Calculations on cesium lead bromide (CsPbBr3) (I4/mcm, tetragonal) with PET-OMat-S (machine-learned potential) yield a unit cell volume of 840.8 Å³ and a number of formula units Z of 4.
Calculations on BaAlInPo4 (I222, orthorhombic) with BEEF-vdW yield a unit cell volume (Z = 2) of 580.0 Å³.
With PET-OMat-S (machine-learned potential), we obtain for BaMn2Pb2 (I4/mmm, tetragonal) a unit cell volume of 283.6 Å³, a number of formula units Z of 2 and a volume per atom of 28.36 Å³.
With HSE06+D3, we obtain for C2ClNO (P-1, triclinic) a unit cell volume (Z = 2) of 186.9 Å³ and a volume per atom of 18.69 Å³.
Calculations on CSi2 (P-3m1) with revPBE yield a unit cell volume (Z = 2) of 94.51 Å³ and a volume per atom of 15.75 Å³.
Calculations on Sb2SSeTe (P2_1/m, monoclinic) with PBE+D3(BJ) yield a unit cell volume (10 atoms) of 276.2 Å³ and a volume per atom of 27.62 Å³.
With r²SCAN, we obtain for magnesium sesquicarbide (Mg2C3) (C2/m, monoclinic) a unit cell volume of 107.9 Å³ and a number of formula units Z of 2.
Calculations on Ti (P6/mmm) with GGA-PBEsol yield a unit cell volume of 49.25 Å³ and a number of atoms in the cell of 3.